Calculated properties

Within r²SCAN, La2MnTaN5 (Cmc21) is found to have a volume of 13.8 Å³/atom.
Within r²SCAN, Ac2O2(O2) (C2/m) is found to have an energy of formation of -3.09 eV/atom.
Within HSE06+BSE, Ba₂GaNbO₆ (No. 225) is found to have a binding energy of the lowest direct exciton of 0.833 eV and a refractive index at 589 nm with excitons of 2.264.
Sn₂Se₃ (No. 164) was studied in PBEsol with spin–orbit coupling, where its resistivity at 300 K (a) equals 71 μΩ cm and its resistivity at 300 K (c) equals 75 μΩ cm.
Pnma PtGe(001) on Pm-3n Nb3Te(100) was studied in r²SCAN+rVV10, where its work of separation equals 3.20 J/m², its shortest distance across equals 2.58 Å and its contact potential equals 1.02 eV.
Bi₁₂CoO₂₀ (No. 197) was studied in r²SCAN with spin–orbit coupling, where its spin magnetisation equals 0.11 T.
Within r²SCAN, the GeMoO₄(110) surface (No. 109) (2 O termination above GeMo) is found to have a moment within spheres of topmost atoms (Mo) of 0.83 μB.
KInW₂O₈ (No. 164) was studied in r²SCAN, where its mean Bader charge (K) equals 0.89 e, its mean Bader charge (In) equals 2.15 e, its mean Bader charge (W) equals 2.97 e and its mean Bader charge (O) equals -1.12 e.
SrCaPt2Zn (Imm2) was studied in r²SCAN, where its reflectance (450 nm) equals 41 %, its reflectance (550 nm) equals 43 %, its reflectance (633 nm) equals 43 % and its reflectance (650 nm) equals 45 %.
Within SCAN, VMo₂Si₃C₆ (No. 156) is found to have a density of states within about 0.4 eV of the Fermi level of 0.419 states/eV per atom.
Within r²SCAN, AgAuTe₂ (No. 156) is found to have a resistivity from phonons at 300 K (in the basal plane) of 54.30 μΩ cm, a resistivity from phonons at 300 K (along c) of 69.31 μΩ cm, an electron-phonon coupling constant λ of 1.004 and an electrons' mean free path at 300 K of 2.619 nm.
Y₂Rh₂ZnAl (No. 72) was studied in r²SCAN, where its resistivity times mean free path along worst axis equals 29.1 ×10⁻¹⁶ Ω m².
ThMnAl (No. 74) was studied in r²SCAN+rVV10, where its spin polarisation of the current equals 0.00 %, its root-mean-square Fermi velocity equals 3.50 10⁵ m/s, its lowest plasma frequency of any direction equals 3.24 eV, its resistivity times mean free path equals 13.9 10⁻¹⁶ Ω m², its resistivity times mean free path, along the best axis equals 12.1 10⁻¹⁶ Ω m² and its resistivity times mean free path, along the worst axis equals 16.4 10⁻¹⁶ Ω m².
Sr3Ag2Fe2O5Se2 (I4/mmm) (at 300 K) was studied in r²SCAN, where its frequency below which heat is carried (50%) equals 140 cm-1 and its frequency below which heat is carried (90%) equals 377 cm-1.
Y₂Fe₂In (No. 65) was studied in r²SCAN, where its volume equals 20.7 Å³/atom.
a film of fcc Au(100) on cubic CsHgF₃(100) was studied in r²SCAN+rVV10, where its shortest distance across equals 2.72 Å and its interface dipole equals -0.390 eV.
Within r²SCAN, KNaTeO₃·3H₂O (No. 159) (for T = 300 K) is found to have a frequency below which heat is carried (50%) of 39 cm-1.
Ni₂Fe₃W(PO₄)₆ (No. 146) was studied in r²SCAN+U, where its energy above hull equals 29 meV/atom and its density equals 3.97 g/cm³.
Within r²SCAN+rVV10 with HSE06 band edges, a Cd antisite on the Mg site (CdMg) in ordered Mg₀.₅Cd₀.₅Te (No. 26) (growth conditions giving the lowest defect formation energy) is found to have a formation energy with Fermi level at valence band top (charge +2) of 0.76 eV, a formation energy with Fermi level at valence band top (charge 0) of 0.01 eV and a formation energy with Fermi level at valence band top (charge -1) of 3.22 eV.
CaPbF₆ (No. 148) was studied in MN12-SX, where its calculated band gap equals 4.92 eV.
K2Pt(CN)4Br2 (P21/c) was studied in r²SCAN, where its energy above hull equals 335 meV/atom, its cohesive energy equals 4.87 eV/atom, its density equals 3.32 g/cm³ and its formation energy with spin-orbit coupling equals -0.282 eV/atom.
Within SG4, the Ca₃Cu₄Si₂(010) surface (No. 12) (d_slab = 8.0 Å) is found to have a density of states within about 0.2 eV of the Fermi level of 0.622 states/eV per atom.
Within r²SCAN+rVV10, C₂₄H₂₀Cl₂O₂ (No. 2) is found to have an energy above hull of 184 meV/atom, a cohesive energy of 5.11 eV/atom and a density of 1.48 g/cm³.
Within r²SCAN+U, CuIn₂F₈ (No. 12) is found to have an electrons per atom (filled shells, F 2p) of 5.6 and a band centre from the valence band top (filled shells, F 2p) of -2.78 eV.